DFT results

r2SCAN meta-GGA predicts that Y2SnGe2 [P4/mbm] has a ΔHf of -0.77 eV atom⁻¹.

r2SCAN+rVV10 shifted to the HSE06 gap gives monoclinic Rb₂KTl₃Br₆ [C2/m, #12] a refractive index extrapolated to infinite wavelength of 1.87, an optical dielectric constant of 3.49, an index of refraction at 589 nm of 1.93, a long-wavelength birefringence of 0.003, a refractive-index anisotropy at 589 nm of 0.003 and a Vd of 22.

PET-MAD-S 1.6 (machine-learned potential) predicts that NiAs-type TiSe (ε_biax = -1% in the (112̄0) plane) has a lowest optical phonon frequency at Γ (imaginary shown as negative) of 175.1 cm⁻¹.

r2SCAN meta-GGA gives monoclinic Nb₂PtGa [P2₁/m, #11] a 46 component of the elastic stiffness tensor in Voigt notation of 12.7 GPa.

r2SCAN meta-GGA gives tetragonal CaPdZnGa₂ [I4̄m2, #119] an unscreened Drude plasma frequency ħω_p of 6.27 eV, an energy of the lowest-lying plasmon of 12.82 eV, a LSPR quality factor −ε′/ε″ (λ = 633 nm) of 1.0, an absorptance averaged over the solar spectrum in the opaque limit of 29 %, a visible light transmission (VLT) through a 10 nm film of 40 % and a hyperbolic window width of 0.00 eV.

r2SCAN + spin-orbit coupling predicts that CB electrons in triclinic Na₂Cd₃(P₂O₇)₂ [P1̄, #2] has a thermoelectric power at 300 K and a carrier density of 1e+18 cm⁻³ of -396 μV K⁻¹, a thermoelectric power at 300 K and a carrier density of 1e+19 cm⁻³ of -206 μV K⁻¹ and a thermoelectric power at 300 K and a carrier density of 1e+20 cm⁻³ of -65 μV K⁻¹.

DFT (PBEsol) predicts that orthorhombic ordered Mg₀.₄Zn₀.₆O [Imm2, #44] has an average high-frequency dielectric constant of 4.086 and a n∞ (orientational average) of 2.021.

r2SCAN, with independent particles gives cubic TaIr₆InB [F4̄3m, #216] a film extinction coefficient at 193 nm of 2.08, a film RI at 193 nm of 1.90 and a thickness for OD 3 at 193 nm of 51 nm.

r2SCAN meta-GGA gives NbAgAu [P4/nmm] a DOS at the Fermi level (SOC included) of 0.37 per eV per atom.

r2SCAN meta-GGA gives tetragonal MnSi₂ [P4/mmm, #123] a calculated energy band gap of 0.00 eV.

r2SCAN+D4 predicts that monoclinic Ti₂Nb₄N₃Cl₅F [Pc, #7] has an energy per unit area required to peel a layer from the bulk of 11.5 meV Å⁻².

r2SCAN+rVV10 gives BaAlSbSe4 [P21/m] a pressure derivative of the band gap of -40.8 meV/GPa, a calculated V(dE_g/dV) of 0.81 eV, a calculated aV (lowest direct gap) of -0.48 eV and a bulk modulus B of 19.8 GPa.

r2SCAN meta-GGA predicts that tetragonal MgIrAl₅ [P4/mmm, #123] has an Ir 5d orbital occupancy per atom of 8.3, a centroid of the occupied Ir 5d PDOS (EF = 0) of -3.90 eV, an Al 3p orbital occupancy per atom of 2.3 and a centroid of the occupied Al 3p PDOS (EF = 0) of -4.04 eV.

r2SCAN meta-GGA predicts that orthorhombic YMg₇Ag₅ [Imm2, #44] has an avg. Bader charge (Y) of 1.48 e, an avg. Bader charge (Mg) of 1.24 e and an avg. Bader charge (Ag) of -2.01 e.

r2SCAN+rVV10 gives orthorhombic SrNdAuTe₃ [Cmcm, #63] (remark: 4f levels left out) a calculated energy band gap of 0.85 eV.

r2SCAN meta-GGA predicts that monoclinic V₂FeRuSb₂ [Pm, #6] has a shear modulus μ of 51.9 GPa, a Young's modulus E of 136 GPa, a Poisson's ratio of 0.31, a mass per unit volume of 8.03 g/cc, a bulk modulus B of 117 GPa and an A^U of 0.29.

r2SCAN meta-GGA gives hexagonal ordered Ge₀.₂₅Si₀.₇₅ [P6̄m2, #187] (ε_biax = -1% in the (0001) plane) a strain energy Es of 3.117 meV atom⁻¹ and a half-trace of the in-plane stress tensor (compression negative) of -2.397 GPa.

r2SCAN meta-GGA predicts that orthorhombic MnIr₂ [Cmcm, #63] has a B0 of 243 GPa.

r2SCAN meta-GGA gives monoclinic CaAuSi [C2/m, #12] an unscreened Drude plasma frequency ħω_p of 4.31 eV, a smallest principal Drude plasma energy ħω_p of 3.13 eV, an energy of the lowest-lying plasmon of 13.66 eV, an absorptance averaged over the solar spectrum in the opaque limit of 47 %, a visible light transmission (VLT) through a 10 nm film of 29 % and a hyperbolic window width of 0.00 eV.

r2SCAN with HSE06 band edges gives the Li vacancy (Vac_Li) in orthorhombic LiVO₂(TeO₃) [P2₁2₁2₁, #19] (growth conditions most conducive to defect formation) a formation energy at the VBM for charge state -1 of 2.91 eV.

OFR2 predicts that tetragonal RhPt₃ [I4/mmm, #139] has a mass per unit volume of 19.42 g/cc and a density of states at the Fermi level of 2.02 per eV per atom.

HSE06 hybrid DFT predicts that NaSmGeO4 [Pnma] (remark: 4f levels left out) has a calculated minimum direct band gap of 5.54 eV.

r2SCAN+U gives monoclinic Fe₂V₄O₁₃ [P2₁/c, #14] a 44 component of the elastic stiffness tensor in Voigt notation of 19.6 GPa, a 55 component of the elastic stiffness tensor in Voigt notation of 28.0 GPa, a 66 component of the elastic stiffness tensor in Voigt notation of 40.4 GPa, a 15 component of the elastic stiffness tensor in Voigt notation of 16.5 GPa, a 25 component of the elastic stiffness tensor in Voigt notation of 12.8 GPa and a 35 component of the elastic stiffness tensor in Voigt notation of 24.3 GPa.

SevenNet-l3i5 (machine-learned potential) predicts that orthorhombic Hf₃GeO [Cmcm, #63] has a ΔHf of -1.40 eV atom⁻¹.